DFT results

Calculations on Cd4MnSe2Te3 (Imm2, no. 44) with hybrid DFT (HSE06) (remark: not the ground state) yield a unit-cell volume (Z = 2) of 643.5 Å³. Calculations on PrNi6Ge6 (P6/mmm, no. 191) with DFT (PBE) yield a unit-cell volume (13 atoms) of 187.6 Å³. With DFT (r2SCAN), we obtain for B2 AuZn (Pm-3m, no. 221) a unit-cell volume of 31.50 Å³, a number of atoms in the cell of 2 and a volume per atom of 15.75 Å³. Calculations on CrRu2Pb (R-3m, no. 166) with hybrid DFT (HSE06) yield a unit-cell volume (hexagonal axes) of 185.0 Å³ and a number of atoms in the cell of 12. Calculations on bcc tungsten with DFT (PBEsol) yield a unit-cell volume of 31.40 Å³ and a number of atoms in the cell of 2. With DFT (PBEsol), we obtain for HfPtGe2 (P4/nmm, no. 129) a unit-cell volume of 133.6 Å³ and a number of atoms in the cell of 8. With r2SCAN+rVV10, we obtain for YSbSe4 (P-3m1, no. 164) a unit-cell volume (6 atoms) of 157.0 Å³. With DFT (PBEsol), we obtain for LaInOSe2 (P4/nmm, no. 129) a unit-cell volume (10 atoms) of 223.7 Å³. Calculations on delafossite InCuO2 (R-3m, no. 166) with DFT (PBEsol) yield a unit-cell volume (hexagonal axes, Z = 3) of 164.2 Å³ and a volume per atom of 13.68 Å³. With DFT (PBEsol), we obtain for Te (C2/m) a unit-cell volume (6 atoms) of 185.9 Å³. Calculations on Mg2Sc2Ag3 (R-3m, no. 166) with DFT (r2SCAN) yield a unit-cell volume (hexagonal axes, Z = 3) of 430.9 Å³. With DFT (r2SCAN), we obtain for LiCaCu2N2 (P-4m2, no. 115) a unit-cell volume of 79.38 Å³, a number of formula units Z of 1 and a volume per atom of 13.23 Å³. Calculations on ZnVAs2O7 (P21/c) with r2SCAN+U yield a unit-cell volume (44 atoms) of 566.7 Å³. Calculations on Mn3Co4Zn (R-3m) with DFT (PBEsol) yield a unit-cell volume (hexagonal axes) of 263.5 Å³, a number of atoms in the cell of 24 and a volume per atom of 10.98 Å³. Calculations on TlGeBr3 (Pnma, no. 62) with r2SCAN+rVV10 yield a unit-cell volume of 613.4 Å³, a number of formula units Z of 4 and a volume per atom of 30.67 Å³. Calculations on PbSi7C8 (Pm, no. 6) with DFT (PBEsol) yield a unit-cell volume (16 atoms) of 178.5 Å³ and a volume per atom of 11.16 Å³.